Calculated properties

## SnN2I2 (C2/m, no. 12)
r2SCAN+rVV10 shifted to the HSE06 gap results
refractive index at long wavelengths: 2.28
electronic permittivity: 5.19
refractive index at 589 nm: 2.48
birefringence at long wavelengths: 0.131
birefringence at 589 nm: 0.180
Abbe number: 7.6

## TlMg(SO4)2 (R-3, no. 148)
r2SCAN shifted to the HSE06 gap results
refractive index at long wavelengths: 2.75
electronic permittivity: 7.59
birefringence at long wavelengths: 1.356
birefringence at 589 nm: 0.889
onset of direct absorption at 1 per μm: 1.00 eV
calculated onset above band gap: 0.13 eV

## C28H22Cd3O20P4 (P-1, no. 2)
r2SCAN+rVV10 shifted to the HSE06 gap results
refractive index at long wavelengths: 1.77
electronic permittivity: 3.13
refractive index at 589 nm: 1.81
birefringence at long wavelengths: 0.290
birefringence at 589 nm: 0.336
Abbe number: 23

## SrLa2Sc2O7 (I4/mmm, no. 139)
r2SCAN shifted to the HSE06 gap results
refractive index at long wavelengths: 2.01
electronic permittivity: 4.02
refractive index at 589 nm: 2.04
birefringence at long wavelengths: 0.033
birefringence at 589 nm: 0.033
Abbe number: 39

## Ce2Te4O11 (C2/c, no. 15)
r2SCAN+U shifted to the HSE06 gap results
refractive index at long wavelengths: 2.01
electronic permittivity: 4.04
refractive index at 589 nm: 2.06
birefringence at long wavelengths: 0.197
birefringence at 589 nm: 0.214
Abbe number: 30

## C8H16Cl2O4Pu (P-1, no. 2)
r2SCAN+rVV10 shifted to the HSE06 gap results
refractive index at long wavelengths: 1.69
electronic permittivity: 2.87
refractive index at 589 nm: 1.75
birefringence at long wavelengths: 0.058
birefringence at 589 nm: 0.074
onset of direct absorption at 1 per μm: 2.75 eV

## SrZn2AsN (Cmcm, no. 63)
r2SCAN shifted to the HSE06 gap results
refractive index at long wavelengths: 3.53
electronic permittivity: 12.5
refractive index at 589 nm: 3.71
birefringence at long wavelengths: 0.683
birefringence at 589 nm: 0.430
onset of direct absorption at 1 per μm: 0.84 eV

## BiCuHfS4 (Imma)
r2SCAN shifted to the HSE06 gap results
refractive index at long wavelengths: 3.11
electronic permittivity: 9.65
refractive index at 589 nm: 3.57
birefringence at long wavelengths: 0.066
birefringence at 589 nm: 0.402
onset of direct absorption at 1 per μm: 1.61 eV

## YAgSn2S4 (P2/m, no. 10)
r2SCAN shifted to the HSE06 gap results
refractive index at long wavelengths: 3.26
electronic permittivity: 10.6
refractive index at 589 nm: 4.00
birefringence at long wavelengths: 0.194
birefringence at 589 nm: 0.336
onset of direct absorption at 1 per μm: 1.85 eV

## AgBi2NbO6 (P2_1/c, no. 14)
r2SCAN shifted to the HSE06 gap results
refractive index at long wavelengths: 2.40
electronic permittivity: 5.77
refractive index at 589 nm: 2.52
birefringence at long wavelengths: 0.104
birefringence at 589 nm: 0.128
Abbe number: 16

## RbCdInCl6 (P312, no. 149)
r2SCAN+rVV10 shifted to the HSE06 gap results
refractive index at long wavelengths: 1.69
electronic permittivity: 2.85
refractive index at 589 nm: 1.71
birefringence at long wavelengths: 0.011
birefringence at 589 nm: 0.013
Abbe number: 39

## Rb2Na3IO6 (C2/m)
r2SCAN shifted to the HSE06 gap results
refractive index at long wavelengths: 1.69
electronic permittivity: 2.86
refractive index at 589 nm: 1.72
birefringence at long wavelengths: 0.014
birefringence at 589 nm: 0.015
Abbe number: 41